Computed values

Formula; Space group; Functional; Result
FrRbK2OI2; I4mm; PET-MAD-S 1.6 (machine-learned potential); "volume of the unit cell 567.6 Å³; number of atoms in the cell 14"
Cd3STe2; Cm; r2SCAN; unit cell volume (24 atoms) 761.4 Å³
Ba3CS; I4_1/amd; r2SCAN; "unit cell volume 1650 Å³; number of atoms in the cell 40"
Ra2CuScO4; P4/mmm; r2SCAN; "volume of the unit cell 141.0 Å³; number of formula units Z 1"